Computed values

crystal	symmetry	system	theory	remark	result
VMo3Se5Te3	P3m1	-	PBEsol+DMFT	-	Sommerfeld coefficient γ 28.26 mJ/(mol K²)
Fe4VTi3Sb4	P-43m, cubic	double counting: fixed, bands: r2scan, kelvin: 600	r2SCAN+DMFT at 600 K with a fixed double counting	-	DMFT magnetic-ion character of the band-edge states (lesser of the two edge values, 0 if there is no gap or a broad band defines it) 0.00 %; electronic heat capacity coefficient by DMFT 103 mJ/(mol K²)
Ag2FeLa8	C2/m, monoclinic	-	r2SCAN	-	hull distance 68 meV/atom; atomisation energy per atom 3.84 eV atom⁻¹; electronic DOS g(EF) 0.96 per eV per atom; unrenormalised electronic heat capacity coefficient 24.8 mJ/(mol K²); ρ 6.69 g/cm3
amorphous Y-doped HfO2 (15 cation % Y)	-	-	r2SCAN+rVV10	a learned potential made the glass	vibrational entropy (300 K) 2.48 k_B per atom; ZPE 66.2 meV/atom
KLuP2O7 (potassium lutetium diphosphate)	P21/c, monoclinic	-	r2SCAN	-	S_vib(50 K) 26 J/(mol K); S_vib(100 K) 75 J/(mol K); S_vib(200 K) 158 J/(mol K); S_vib(298 K) 226 J/(mol K); S_vib(600 K) 375 J/(mol K); S_vib(1000 K) 503 J/(mol K)
La10In3As3	P-62m	-	r2SCAN	-	hull distance 108 meV/atom; atomisation energy per atom 4.31 eV atom⁻¹; electronic DOS g(EF) 0.75 per eV per atom; unrenormalised electronic heat capacity coefficient 28.3 mJ/(mol K²); ρ 6.38 g/cm3
MnMo2B2	Immm, orthorhombic	-	r2SCAN	-	hull distance 70 meV/atom; atomisation energy per atom 5.80 eV atom⁻¹; electronic DOS g(EF) 0.46 per eV per atom; unrenormalised electronic heat capacity coefficient 5.45 mJ/(mol K²); ρ 8.44 g/cm3
ordered AuTe1.5Se0.5	P-1, triclinic	-	r2SCAN+rVV10	-	hull distance 53 meV/atom; atomisation energy per atom 3.01 eV atom⁻¹; electronic DOS g(EF) 0.44 per eV per atom; unrenormalised electronic heat capacity coefficient 3.12 mJ/(mol K²); ρ 9.34 g/cm3; spin-orbit-corrected formation energy per atom -0.038 eV atom⁻¹